Simulation summary

Q: What does DFT-r2SCAN give for KO₃RbTe (P3̄)?
A: The density is 3.90 g/cm³, the energy above competing phases is -4 meV/atom and the cohesive energy is 3.69 eV/atom.

Q: What does DFT-r2SCAN give for AlCo₃Ga₂ (P4/mmm)?
A: The density is 8.21 g/cm³, the energy above competing phases is 3 meV/atom, the cohesive energy is 4.21 eV/atom and the states at Fermi level is 0.23 per eV per atom.

Q: What does DFT-PBE give for Y₂Te₃ (yttrium sesquitelluride) (P3̄1m)?
A: The density is 4.88 g/cm³, the energy above competing phases is 50 meV/atom and the cohesive energy is 4.52 eV/atom.

Q: What does DFT-r2SCAN give for Ag3AuS2 (I4132)?
A: The density is 8.32 g/cm³ and the cohesive energy is 3.12 eV/atom.
As measured, Ag3AuS2 (uytenbogaardtite, R-3c) has a density of 8.3 g/cm³.

Task: estimate the r2SCAN+U result for VO₂Cl (dioxovanadium(V) chloride) (Ima2).
Answer: density 3.16 g/cm³ and energy above competing phases 58 meV/atom
Experiment gives VO2Cl (phase not stated) a density of 2.29 g/cm³ (293 K, pycnometry).

Task: estimate the DFT-PBEsol result for RhSbTa (Pnma).
Answer: density 13.08 g/cm³ and states at Fermi level 0.36 per eV per atom

Q: What does DFT-PBE give for 3R-silver nickelate (R3̄m)?
A: The density is 7.06 g/cm³, the energy above competing phases is -22 meV/atom, the cohesive energy is 3.96 eV/atom and the states at Fermi level is 0.46 per eV per atom.

Q: What does DFT-PBEsol give for InNbPbS₂ (Amm2)?
A: The density is 7.19 g/cm³ and the states at Fermi level is 0.32 per eV per atom.

Task: estimate the r2SCAN+rVV10 result for Be₅C₃K₂N₈ (Pmm2).
Answer: density 1.84 g/cm³, energy above competing phases 35 meV/atom and cohesive energy 5.38 eV/atom

Q: What does r2SCAN+rVV10 give for HgPt2I6 (P-1)?
A: The density is 7.07 g/cm³, the energy above competing phases is 37 meV/atom and the cohesive energy is 2.60 eV/atom.

Q: What does DFT-r2SCAN give for NaNbO2 (P-6m2)?
A: The density is 5.52 g/cm³ and the cohesive energy is 5.70 eV/atom.

Task: estimate the DFT-r2SCAN result for CoGeLiNi (F4̄3m).
Answer: density 7.43 g/cm³, energy above competing phases 42 meV/atom, cohesive energy 3.95 eV/atom and states at Fermi level 0.29 per eV per atom

Q: What does DFT-r2SCAN give for YOBr (yttrium oxybromide) (P4/nmm)?
A: The density is 4.85 g/cm³, the energy above competing phases is -91 meV/atom and the cohesive energy is 6.00 eV/atom.

Task: estimate the DFT-PBEsol result for wurtzite zinc sulphide.
Answer: density 4.204 g/cm³, mean distance to the nearest neighbour 2.320 Å, lattice constant a 3.783 Å, lattice constant c 6.211 Å and mean distance from the Zn site to its 4 nearest neighbours 2.321 Å
When it is measured, the density is 4.09 g/cm³ (wurtzite 2H, X-ray density) and a = 3.823, c = 6.261 Å (hexagonal, 299 K).

Task: estimate the DFT-r2SCAN result for F₆LiNa₂Nb (P2₁/c).
Answer: density 3.58 g/cm³, energy above competing phases 82 meV/atom and cohesive energy 4.56 eV/atom

Task: estimate the r2SCAN+rVV10 result for Li2InGaS4 (Pc).
Answer: density 3.21 g/cm³, energy above competing phases 0 meV/atom and cohesive energy 3.81 eV/atom

Task: estimate the DFT-PBEsol result for FeSi-type ruthenium monosilicide (P2₁3).
Answer: density 8.325 g/cm³, mean distance to the nearest neighbour 2.378 Å, lattice constant a 4.688 Å and shortest distance from Ru to another atom 2.378 Å
Experimentally, it has a density of 8.25 g/cm³ (FeSi type) and a = 4.703 Å (FeSi type).

Task: estimate the DFT-r2SCAN result for CuGe₂Hf (P4/nmm).
Answer: density 10.00 g/cm³, energy above competing phases -3 meV/atom, cohesive energy 4.94 eV/atom and states at Fermi level 0.38 per eV per atom

Q: What does DFT-PBE give for As₆Hf₄Os₇ (Im3̄m)?
A: The density is 15.05 g/cm³, the energy above competing phases is 169 meV/atom, the cohesive energy is 6.35 eV/atom and the states at Fermi level is 0.53 per eV per atom.

Task: estimate the DFT-r2SCAN result for AsNa₇Pd₃ (R3m) (spin polarisation off).
Answer: density 3.07 g/cm³, cohesive energy 2.25 eV/atom and states at Fermi level 0.661 per eV per atom

Task: estimate the r2SCAN+rVV10 result for KS₅SiTa (P1).
Answer: density 3.63 g/cm³, energy above competing phases -8 meV/atom and cohesive energy 4.81 eV/atom

Task: estimate the DFT-r2SCAN result for CuLaPb (P6₃mc).
Answer: density 8.91 g/cm³, cohesive energy 4.08 eV/atom and states at Fermi level 0.10 per eV per atom

Q: What does DFT-r2SCAN give for Ba₂F₆Ni (I4/mmm)?
A: The density is 5.56 g/cm³, the energy above competing phases is -1 meV/atom and the cohesive energy is 5.11 eV/atom.

Task: estimate the DFT-r2SCAN result for F₄HgPb (P4/mmm).
Answer: density 8.57 g/cm³ and cohesive energy 3.22 eV/atom